DFT results

Compound & Symmetry & Method & Result \\
\hline
Cu$_2$Ti$_3$ & I4/mmm & r²SCAN & cell volume (Z = 2) 147.3 Å³; volume per atom 14.73 Å³ \\
Mg$_2$NaCsAs$_2$ & P4mm & PBEsol+D3(BJ) & volume of the conventional unit cell 158.8 Å³; number of formula units Z 1 \\
cubic V$_3$Si & - & SevenNet-0 (machine-learned potential) & cell volume V (8 atoms) 104.4 Å³; volume per atom 13.04 Å³ \\
GaIn$_2$Ag$_3$Se$_6$ & C2/m & GGA-PBEsol & cell volume 504.7 Å³; number of formula units Z 2 \\